First-principles data

According to DFT-r2SCAN, V₃CrGaSe₈ (space group No. 160) (at 600 K) has a frequency at 50% cumulative lattice thermal conductivity of 40 cm^-1 and a frequency at 90% cumulative lattice thermal conductivity of 76 cm^-1. According to DFT-r2SCAN, RhYBa₃O₆ (space group No. 167) (at 300 K) has a frequency at 50% cumulative lattice thermal conductivity of 60 cm^-1 and a frequency at 90% cumulative lattice thermal conductivity of 185 cm^-1. At the DFT-r2SCAN level, monoclinic MoGd₂O₆ (at 300 K) shows a frequency at 50% cumulative lattice thermal conductivity of 52 cm^-1 and a frequency at 90% cumulative lattice thermal conductivity of 178 cm^-1. According to DFT-r2SCAN, TbAsSe (space group Pnma) (at 600 K) has a frequency at 50% cumulative lattice thermal conductivity of 75 cm^-1 and a frequency at 90% cumulative lattice thermal conductivity of 139 cm^-1. At the DFT-r2SCAN level, Mg₂SrS₃ (space group No. 164) (at 300 K) shows a frequency at 50% cumulative lattice thermal conductivity of 91 cm^-1 and a frequency at 90% cumulative lattice thermal conductivity of 221 cm^-1. At the r2SCAN+U level, Na4FePtO6 (space group C2) (at 300 K) shows a frequency at 50% cumulative lattice thermal conductivity of 76 cm^-1 and a frequency at 90% cumulative lattice thermal conductivity of 197 cm^-1. According to r2SCAN+rVV10, Ta₃SBr₇ (space group No. 8) (at 600 K) has a frequency at 50% cumulative lattice thermal conductivity of 34 cm^-1 and a frequency at 90% cumulative lattice thermal conductivity of 65 cm^-1. At the DFT-r2SCAN level, AuAlS2 (space group R-3m) (at 600 K) shows a frequency at 50% cumulative lattice thermal conductivity of 82 cm^-1 and a frequency at 90% cumulative lattice thermal conductivity of 222 cm^-1. According to r2SCAN+U, Fe₃CaO₅ (space group No. 63) (at 300 K) has a frequency at 50% cumulative lattice thermal conductivity of 90 cm^-1 and a frequency at 90% cumulative lattice thermal conductivity of 256 cm^-1. According to r2SCAN+U, CrSrF₄ (space group No. 140) (at 300 K) has a frequency at 50% cumulative lattice thermal conductivity of 51 cm^-1 and a frequency at 90% cumulative lattice thermal conductivity of 153 cm^-1. According to DFT-r2SCAN, VNi₂AgS₄ (space group No. 111) (at 300 K) has a frequency at 50% cumulative lattice thermal conductivity of 30 cm^-1 and a frequency at 90% cumulative lattice thermal conductivity of 84 cm^-1. At the r2SCAN+rVV10 level, SnCrSe₃ (space group No. 11) (at 600 K) shows a frequency at 50% cumulative lattice thermal conductivity of 35 cm^-1 and a frequency at 90% cumulative lattice thermal conductivity of 96 cm^-1. At the DFT-r2SCAN level, BaCu₄TiO₁₇P₄ (space group No. 90) (at 300 K) shows a frequency at 50% cumulative lattice thermal conductivity of 50 cm^-1 and a frequency at 90% cumulative lattice thermal conductivity of 234 cm^-1. According to DFT-r2SCAN, rock-salt SrO (space group Fm-3m) (at 600 K) has a frequency at 50% cumulative lattice thermal conductivity of 59 cm^-1 and a frequency at 90% cumulative lattice thermal conductivity of 171 cm^-1. At the DFT-r2SCAN level, MgAg₂SiSe₃S (space group No. 8) (at 300 K) shows a frequency at 50% cumulative lattice thermal conductivity of 30 cm^-1 and a frequency at 90% cumulative lattice thermal conductivity of 134 cm^-1. At the DFT-r2SCAN level, Mo5Ge3 (space group I4/mcm) (at 300 K) shows a frequency at 50% cumulative lattice thermal conductivity of 82 cm^-1 and a frequency at 90% cumulative lattice thermal conductivity of 191 cm^-1. According to DFT-r2SCAN, CN (space group No. 58) (at 600 K) has a frequency at 50% cumulative lattice thermal conductivity of 362 cm^-1 and a frequency at 90% cumulative lattice thermal conductivity of 790 cm^-1. At the DFT-r2SCAN level, SnCaN₂ (space group No. 166) (at 600 K) shows a frequency at 50% cumulative lattice thermal conductivity of 112 cm^-1 and a frequency at 90% cumulative lattice thermal conductivity of 270 cm^-1. According to r2SCAN+rVV10, SnKSb (space group No. 186) (at 600 K) has a frequency at 50% cumulative lattice thermal conductivity of 34 cm^-1 and a frequency at 90% cumulative lattice thermal conductivity of 60 cm^-1. At the r2SCAN+rVV10 level, GaCr3VTe8 (space group R3m) (at 300 K) shows a frequency at 50% cumulative lattice thermal conductivity of 32 cm^-1 and a frequency at 90% cumulative lattice thermal conductivity of 73 cm^-1. At the r2SCAN+U level, BaVOF4 (space group Fdd2) (at 300 K) shows a frequency at 50% cumulative lattice thermal conductivity of 41 cm^-1 and a frequency at 90% cumulative lattice thermal conductivity of 166 cm^-1. According to r2SCAN+U, SnInCo₂O₆ (space group No. 146) (at 300 K) has a frequency at 50% cumulative lattice thermal conductivity of 64 cm^-1 and a frequency at 90% cumulative lattice thermal conductivity of 129 cm^-1. At the DFT-r2SCAN level, Co₅V₄Sb₅ (space group No. 82) (at 300 K) shows a frequency at 50% cumulative lattice thermal conductivity of 59 cm^-1 and a frequency at 90% cumulative lattice thermal conductivity of 111 cm^-1. According to DFT-r2SCAN, La₂SiO₅ (space group No. 15) (at 600 K) has a frequency at 50% cumulative lattice thermal conductivity of 38 cm^-1 and a frequency at 90% cumulative lattice thermal conductivity of 378 cm^-1. According to r2SCAN+rVV10, Cs3InS3 (space group C2/m) (at 300 K) has a frequency at 50% cumulative lattice thermal conductivity of 18 cm^-1 and a frequency at 90% cumulative lattice thermal conductivity of 71 cm^-1. At the DFT-r2SCAN level, Ga₄CaO₇ (space group No. 15) (at 300 K) shows a frequency at 50% cumulative lattice thermal conductivity of 61 cm^-1 and a frequency at 90% cumulative lattice thermal conductivity of 183 cm^-1. At the DFT-r2SCAN level, Gd2O2Te (space group I4/mmm) (at 300 K) shows a frequency at 50% cumulative lattice thermal conductivity of 82 cm^-1 and a frequency at 90% cumulative lattice thermal conductivity of 398 cm^-1. At the r2SCAN+rVV10 level, CaBa₃Se₄ (space group No. 65) (at 300 K) shows a frequency at 50% cumulative lattice thermal conductivity of 38 cm^-1 and a frequency at 90% cumulative lattice thermal conductivity of 84 cm^-1. According to DFT-r2SCAN, Mg31ZnO32 (space group Pm-3m) (at 600 K) has a frequency at 50% cumulative lattice thermal conductivity of 72 cm^-1 and a frequency at 90% cumulative lattice thermal conductivity of 377 cm^-1. According to DFT-r2SCAN, CuLi₃O₃ (space group No. 136) (at 300 K) has a frequency at 50% cumulative lattice thermal conductivity of 71 cm^-1 and a frequency at 90% cumulative lattice thermal conductivity of 290 cm^-1. At the DFT-r2SCAN level, DyAsO₄ (space group No. 141) (at 300 K) shows a frequency at 50% cumulative lattice thermal conductivity of 65 cm^-1 and a frequency at 90% cumulative lattice thermal conductivity of 160 cm^-1. At the DFT-r2SCAN level, BaLa2ZnS5 (space group I4/mcm) (at 600 K) shows a frequency at 50% cumulative lattice thermal conductivity of 38 cm^-1 and a frequency at 90% cumulative lattice thermal conductivity of 138 cm^-1.